{"formula": "CrPt6Zn", "sg": "P4/mmm", "xc": "r²SCAN", "cell volume [Å³]": 118.2, "number of atoms in the cell": 8}
{"formula": "Rh3Ir3GeAs3", "sg": "P-6m2", "xc": "r²SCAN", "cell volume (Z = 1) [Å³]": 165.5}